FeMn₂Pt₂Ni₄ (Immm) by r2SCAN meta-GGA (remark: not the ground state; doubtful) -> volume of the conventional unit cell (18 atoms) 227.8 Å³
C₅₀H₄₈N₆S₂ (P1̄) by rVV10 -> volume of the conventional unit cell 1024 Å³, number of atoms in the cell 106
Hg3Ag (Pmm2) by SevenNet-l3i5 (machine-learned potential) (remark: doubtful: it relaxed to a cell whose proportions differ from the given one's by over 8%) -> volume of the conventional unit cell (Z = 1) 96.67 Å³, volume per atom 24.17 Å³
TiW (Cmmm) by EAM (force field) -> volume of the conventional unit cell 67.16 Å³, number of formula units Z 2, volume per atom 16.79 Å³
InNaO (P4222) by r2SCAN meta-GGA -> volume of the conventional unit cell (12 atoms) 255.0 Å³, volume per atom 21.25 Å³
ScAsO3 (R3c) by r2SCAN meta-GGA -> volume of the conventional unit cell (hexagonal axes, Z = 6) 374.4 Å³, volume per atom 12.48 Å³
NaBaOH (P4/nmm) by DFT (PBEsol) -> volume of the conventional unit cell 134.4 Å³, number of atoms in the cell 8
Pa₃Co₃Sb₄ (I4̄3d) by r2SCAN+rVV10 -> volume of the conventional unit cell 800.0 Å³, number of formula units Z 4
Nb₁₀Pb₇ (P3̄1m) by PET-MAD-S 1.6 (machine-learned potential) -> volume of the conventional unit cell 361.7 Å³, number of formula units Z 1, volume per atom 21.27 Å³
AgCu2AsS4 (I-42m) by HSE06 hybrid DFT -> volume of the conventional unit cell 316.3 Å³, number of formula units Z 2
BaGeTeO₆ (P6̄c2) by r2SCAN meta-GGA -> volume of the conventional unit cell 263.9 Å³, number of formula units Z 2
Ni₂Cu₂InSn (I4mm) by r2SCAN meta-GGA -> volume of the conventional unit cell (Z = 2) 175.4 Å³, volume per atom 14.61 Å³